TaOCl₂Br [C2/m] by HSE06+D3(BJ) => lowest Γ-point phonon frequency excluding acoustic modes (imaginary reported as negative) 35.89 1/cm
SrWON₂ [P1], substitutional C impurity at the N site (C_N), on the 1a site, fractional coordinates 1.0, 0.03, 0.5 by r2SCAN with HSE06 band edges => zero-phonon line (ZPL) for electron capture at q = 0 0.71 eV, lattice reorganization energy λ (e⁻ capture, initial q = 0) 0.47 eV, ⟨ħω⟩ (e⁻ capture, initial q = 0) 57 meV, lower bound to the Huang-Rhys S factor for electron capture at a centre in charge state 0 8.3, classical electron capture barrier for charge state 0 0.03 eV
HfTiNi₂Cu₂Ga₂ [P-4m2], neutral missing Ti atom (V_Ti), periodic cell with 32 atoms by PBEsol => N(E) within ~0.4 eV of E_F 0.504 states/eV per atom
HfTi₂N₂ [Immm] by r2SCAN => E_f -1.68 eV/atom
Al₄Cr₂O₉ [P-3c1] by r2SCAN+U => bandgap pressure coefficient α_P 12.2 meV/GPa, calculated V(dE_g/dV) -3.05 eV, calculated direct band gap deformation potential ∂E_g,dir/∂ln V -2.92 eV, volume scaling exponent of the magnetic moment 0.19, B 249 GPa
zinc diarsenide [P2₁/c], substitutional Cl impurity at the As site (Cl_As) (site 3 of 4), site fraction 1/16 by HSE06 => calculated largest gap near E_F 1.025 eV, calculated ε(lowest unoccupied) − ε(highest occupied) 1.025 eV; vs experimental value: undoped ZnAs2 (P21/c): band gap 0.9 eV (298 K)
MnTaO₄ [C2/m] by r2SCAN+U shifted to the HSE06 gap => long-wavelength index of refraction 2.08, optical dielectric constant 4.33, index of refraction n for 589 nm light 2.15, double refraction at long wavelengths 0.220, refractive-index anisotropy at 589 nm 0.243, Abbe coefficient 18
ZrNO₄ [P2₁] by r2SCAN+rVV10 => E_f -1.96 eV/atom
KOs2O6 [P-1] by r2SCAN => max. atomic-sphere spin moment m_s 0.40 Bohr magnetons
Zr₂WTi₂C₅ [R3m], uniaxial strain ε = -1% along [0001] by PBEsol => calculated energy gap 0.00 eV
scandium selenite [P6₃/m] by r2SCAN => average QTAIM atomic volume of Sc 8.6 Å^3, average QTAIM atomic volume of Se 18.2 Å^3, average QTAIM atomic volume of O 16.3 Å^3
Sr3UZr2N6 [C2/m], at 300 K by r2SCAN (remark: metallic, and in good metals electrons carry most of the heat; the lattice part leaves out scattering by electrons, so may be too high) => intragrain lattice thermal conductivity along a for a grain size of 100 nm 5.0 W/(m K), b-axis κ_ph within one 100 nm crystallite 4.8 W/(m K), c-axis lattice thermal conductivity of a single 100 nm grain 4.6 W/(m K)
LaNiZn₄ [P-6m2] by r2SCAN => Re ε_r at 633 nm wavelength -1.3, imaginary part of the dielectric function at 633 nm 17
Rb₂Mg₃NpF₁₂ [R-3m] by r2SCAN => valence-band separation E_v1 − E_v2 within the VBM spin channel 0.00 eV, energy separation between the spin-up and spin-down valence-band maxima 1.94 eV
SrGaAlS4 [P4/nbm] by r2SCAN => ab-plane effective electron mass 0.55 m_0, electron mass parallel to the c-axis 0.27 m_0
AgNi₈CuSn₂ [P3m1] by PET-OMat-S (machine-learned potential) => atomic volume 12.9 Å³ per atom
CrUS3 [Pnma] by r2SCAN => ⟨ε_2^inter⟩ (800–2500 nm) 7.0
CsSbSe₂ [P2₁/c] by r2SCAN+rVV10 => C46 0.3 GPa
ZrSnO₄ (100) surface [I-4m2], d_slab = 4.0 Å by LDA (remark: doubtful: it includes the strain energy of another functional's geometry) => surface energy γ 1.11 J m⁻²
La₄PdSn [P2₁/m], 119Sn Mössbauer resonance by r2SCAN => Sn Mössbauer shift δ (w.r.t. CaSnO₃ or SnO₂) 1.83 mm/s
Sr₂Au₂Bi [P4/mbm] by r2SCAN => crystal density 9.015 g/cc, mean nearest-neighbour distance 3.022 Å, a-axis length 8.203 Å, lattice parameter c 4.261 Å, d_min(Au–any atom) 2.757 Å
SrAgZnAl2 [Imm2] by r2SCAN => spectral extent of optical hyperbolicity 0.00 eV, ⟨ε_2^inter⟩ (800–2500 nm) 26
Cu6SnWSe8 [F-43m] by r2SCAN => 3d orbital population per Cu atom (occupied states) 9.7, centre of gravity of the occupied Cu 3d states with respect to the top of the valence band -2.36 eV, 5s orbital population per Sn atom (occupied states) 1.3, centre of gravity of the occupied Sn 5s states with respect to the top of the valence band -8.28 eV, 5p orbital population per Sn atom (occupied states) 2.0, 5d orbital population per W atom (occupied states) 5.0
Bi(0001) on C-ended WC(0001) (tungsten carbide structure) by r2SCAN+rVV10 => reversible work per unit area to separate the interface into two free surfaces 1.64 J m⁻², contact angle (CA) 0 °, separation between the metal and substrate slabs 1.76 Å